| compound | symmetry | functional | result |
|---|---|---|---|
| tetragonal GaRh2BaGe | I4mm | DFT-r2SCAN | Bader volume averaged over Ba sites 25.8 Å^3; Bader volume averaged over Rh sites 20.6 Å^3; Bader volume averaged over Ga sites 18.5 Å^3; Bader volume averaged over Ge sites 20.0 Å^3 |
| orthorhombic GaMn2YC | Cmcm | DFT-r2SCAN | shear modulus μ 64.2 GPa; Young's modulus (Y) 157 GPa; Poisson's ratio ν 0.22; mass density 6.11 g/cm3; bulk modulus under hydrostatic loading 92.9 GPa; universal anisotropy 0.21 |
| cubic AcLiFr2Br6 | Fm-3m | r²SCAN+rVV10 | highest-frequency Br NQR line 19.4 MHz |
| triclinic Ga2Zn3CdAg2S8 | P1 | DFT-r2SCAN | maximum phonon wavenumber 381 cm^-1; maximum longitudinal phonon frequency at the Gamma point 381 cm^-1; average phonon frequency 198 cm^-1; θD (from mean phonon frequency) 380 K; largest gap in the phonon spectrum 43 cm^-1; ZPVE 36.9 meV/atom |